Computed values

r2SCAN run on KSb3O4Br2 (space group Amm2) finished: electron effective mass along the a axis = 0.42 m₀, electron effective mass along the b axis = 0.43 m₀, c-axis electron effective mass = 5.6 m₀
r2SCAN+rVV10 run on rubidium cerium scandium telluride (Rb3Ce2ScTe6) (space group C2/m) finished: effective mass of electrons at an angle of 3° to the normal of the (100) plane = 4.7 m₀, electron effective mass along the b axis = 4.8 m₀, effective electron mass at 3° to the c direction = 6.3 m₀
r2SCAN+rVV10 run on thallium mercury plutonium selenide (Tl2HgPuSe4) (space group P2/m) finished: effective electron mass at 7° to the c direction = 3.9 m₀, effective mass of electrons at an angle of 7° to the normal of the (100) plane = 17 m₀, electron effective mass along the b axis = 24 m₀
r2SCAN run on rubidium potassium thallium fluoride (Rb2KTlF4) (space group P2/m) finished: effective mass of electrons at an angle of 7° to the normal of the (100) plane = 0.57 m₀, electron effective mass along the b axis = 0.64 m₀, effective electron mass at 7° to the c direction = 1.1 m₀
r2SCAN run on CuCmOTe (space group P4/nmm) finished: electron effective mass in the ab plane = 1.6 m₀, c-axis electron effective mass = 1.4 m₀
r2SCAN run on silver palladium platinum fluoride (AgPdPtF6) (space group P42nm) finished: electron effective mass in the ab plane = 1.3 m₀, c-axis electron effective mass = 3.5 m₀
r2SCAN run on melilite-type Dy2Be2GeO7 finished: electron effective mass in the ab plane = 0.47 m₀, c-axis electron effective mass = 0.60 m₀
r2SCAN+rVV10 run on cesium zirconium oxide (Cs4ZrO4) (space group P21/c) finished: electron effective mass along the b axis = 0.45 m₀, m_e* (3° from [101]) = 0.48 m₀, m_e* (3° from [10−1]) = 0.56 m₀
r2SCAN run on NaAmMo2O8 (space group I-4) finished: electron effective mass in the ab plane = 18 m₀, c-axis electron effective mass = 41 m₀
r2SCAN run on AgIn2S3Cl (space group R-3m) finished: electron effective mass in the ab plane = 0.17 m₀, c-axis electron effective mass = 0.29 m₀
r2SCAN+U run on magnesium tin vanadium fluoride (MgSnVF6) (space group P-31c) finished: electron effective mass in the ab plane = 0.90 m₀, c-axis electron effective mass = 0.85 m₀
r2SCAN+rVV10 run on Rb4HCl3 (space group Cmmm) finished: c-axis electron effective mass = 0.65 m₀, electron effective mass along the a axis = 1.4 m₀, electron effective mass along the b axis = 3.2 m₀